* PbB<sub>2</sub>O<sub>3</sub>F<sub>2</sub> in Pc, no. 7: r2SCAN+rVV10 unit cell volume (Z = 2) 161.0 Å³
* LiGaO2 in R3m: DFT-PBEsol unit cell volume (hexagonal axes) 129.8 Å³, number of formula units Z 3